Computed values

Sc3InCN (P-3m1)
functional: DFT-r2SCAN
energy above the hull (EAH): 83 meV atom⁻¹
cohesion energy: 5.58 eV per atom
total density of states (TDOS) at EF: 0.47 per eV per atom
unrenormalised electronic heat capacity coefficient: 6.66 mJ/(mol K²)
volumetric mass density: 4.77 g/cm^3

MgSc2Ge2 (P4/mbm)
functional: DFT-r2SCAN
energy above the hull (EAH): 0.0 meV atom⁻¹
cohesion energy: 4.27 eV per atom
total density of states (TDOS) at EF: 0.28 per eV per atom
unrenormalised electronic heat capacity coefficient: 3.35 mJ/(mol K²)
volumetric mass density: 4.47 g/cm^3

MoW4TaAs6 (P3m1)
functional: PBEsol+DMFT
electronic specific-heat coefficient γ: 30.61 mJ/(mol K²)

K3Tl4I8 (C2/m)
functional: r2SCAN+rVV10
energy above the hull (EAH): 53 meV atom⁻¹
cohesion energy: 2.60 eV per atom
total density of states (TDOS) at EF: 0.13 per eV per atom
unrenormalised electronic heat capacity coefficient: 4.7 mJ/(mol K²)
volumetric mass density: 4.85 g/cm^3
formation energy E_f calculated with spin–orbit coupling (SOC): -0.967 eV per atom

PdBa2 (R3m)
functional: r2SCAN+rVV10
energy above the hull (EAH): 0.0 meV atom⁻¹
cohesion energy: 3.38 eV per atom
total density of states (TDOS) at EF: 0.43 per eV per atom
unrenormalised electronic heat capacity coefficient: 3.06 mJ/(mol K²)
volumetric mass density: 4.70 g/cm^3

NiCaSi2O6 (C2/c)
functional: r2SCAN+U
S_vib at 50 K: 5 J/(mol K)
S_vib at 100 K: 29 J/(mol K)
S_vib at 200 K: 93 J/(mol K)
S_vib at 298 K: 152 J/(mol K)
S_vib at 600 K: 289 J/(mol K)
S_vib at 1000 K: 406 J/(mol K)

PdIr (P-6m2)
functional: DFT-PBEsol
S_298.15: 75.44 J/(mol K)

Al3Li2NiY3 (P-62m)
functional: PBEsol+DMFT
electronic specific-heat coefficient γ: 23.688 mJ/(mol K²)

CoTi2, (001) thin film, approx. thickness: 10 Å, orientation: {100} (parent cubic basis), substitution: Zr for outermost Ti
functional: PBEsol+DMFT
electronic specific-heat coefficient γ: 24.264 mJ/(mol K²)

CaSr2Se3 (P-3m1)
functional: PET-OMAD-S (machine-learned potential)
S_298.15: 235.98 J/(mol K)

Bi2GaLa (P6/mmm)
functional: r2SCAN+rVV10
energy above the hull (EAH): 0.0 meV atom⁻¹
cohesion energy: 3.78 eV per atom
total density of states (TDOS) at EF: 0.26 per eV per atom
unrenormalised electronic heat capacity coefficient: 2.48 mJ/(mol K²)
volumetric mass density: 8.90 g/cm^3
formation energy E_f calculated with spin–orbit coupling (SOC): -0.688 eV per atom

V2Te (P4/nmm)
functional: PBEsol+DMFT
electronic specific-heat coefficient γ: 9.627 mJ/(mol K²)